Calculated properties

With r2SCAN, we obtain for CdZnGe2P4 in I-4 a unit cell volume (16 atoms) of 338.6 Å³.

With r2SCAN, we obtain for orthorhombic Pd5Co in Amm2 a unit cell volume (12 atoms) of 174.5 Å³.

With r2SCAN+rVV10, we obtain for tetragonal PbBrCl (lead bromochloride) in P4/nmm a cell volume (Z = 2) of 164.6 Å³.

With MS2, we obtain for HfWNbC3 in P3m1 a volume of the conventional unit cell of 66.90 Å³ and a number of atoms in the cell of 6.

With r2SCAN, we obtain for MgPd2Al in Fm-3m a cell volume V of 238.9 Å³, a number of atoms in the cell of 16 and a volume per atom of 14.93 Å³.

With r2SCAN, we obtain for monoclinic KV3O8 (potassium trivanadate) in P21/m a unit cell volume of 319.9 Å³, a number of atoms in the cell of 24 and a volume per atom of 13.33 Å³.

Calculations on rhombohedral TaScMn2O6 in R3 with r2SCAN+U yield a unit cell volume (hexagonal axes) of 348.3 Å³ and a number of atoms in the cell of 30.

Calculations on rhombohedral Al4P2AsSb in R3m with PBE yield a unit cell volume (hexagonal axes) of 568.1 Å³, a number of formula units Z of 3 and a volume per atom of 23.67 Å³.